DFT results

With r²SCAN, we obtain for LuNi2B2C (space group I4/mmm) a formation energy of -0.55 eV/atom.
With r²SCAN, we obtain for orthorhombic V2PdPt3 (space group Pmm2) a 11 component of the elastic stiffness tensor in Voigt notation of 418 GPa, a 12 component of the elastic stiffness tensor in Voigt notation of 147 GPa, a 13 component of the elastic stiffness tensor in Voigt notation of 90.9 GPa, a 22 component of the elastic stiffness tensor in Voigt notation of 327 GPa, a 23 component of the elastic stiffness tensor in Voigt notation of 211 GPa and a 33 component of the elastic stiffness tensor in Voigt notation of 365 GPa.
With MACE-MPA-0 (machine-learned potential), we obtain for a bismuth substitutional on selenium (site 2 of 5) in trigonal Pt5SSe5Te4 (space group P3m1) (1 in 15) (remark: doubtful: it includes the strain energy of another functional's geometry) a ΔE_sub of 0.10 eV.
With r²SCAN, we obtain for monoclinic SrAgScSe3 (space group P21/m) a position of the strongest infrared absorption band of 164 cm⁻¹, an IR intensity of the most intense mode of 684 km/mol, an IR intensity summed over all modes of 1925 km/mol and an ωLO,max of 270 cm⁻¹.